DFT results

crystal	symmetry	functional	remark	total magnetic moment per formula unit [μB]
Be2GeSiN4	P-4m2, tetragonal	hybrid DFT (HSE06)	-	0.00
FrFeF6	R-3	SCAN+rVV10	other calculations of this phase find no net moment	3.00
Mn2Na4Si3O10	C2/c, monoclinic	r2SCAN+U	the magnetic order is undecided	10.00
PtSrH3	Pm-3m, cubic	DFT (r2SCAN)	-	0.00
VLi3O4	Pnma, orthorhombic	r2SCAN+U	-	0.00
Ti2BiNaO6	I4mm, tetragonal	DFT (r2SCAN)	-	0.00
GaNi	P6/mmm, hexagonal	DFT (r2SCAN)	-	0.00
GaNi2Ge3	C222_1, orthorhombic	DFT (r2SCAN)	-	0.00
Ni2Pt3Co2Fe	P4mm, tetragonal	WC	another spin order may be lower	8.60
LiSiON	Pca21	DFT (r2SCAN)	-	0.00
V4C3	Cmmm, orthorhombic	DFT (r2SCAN)	-	0.00
TiVO4	P2/m	r2SCAN+U	the magnetic order is undecided	1.00
Al2InSr8	Immm, orthorhombic	DFT (r2SCAN)	-	0.65
AlScO3	R-3, rhombohedral	DFT (r2SCAN)	-	0.00
CdSiSb2	P-4m2, tetragonal	r2SCAN+rVV10	-	0.00
Ba2SrTi3O9	Cmc21	DFT (r2SCAN)	-	0.00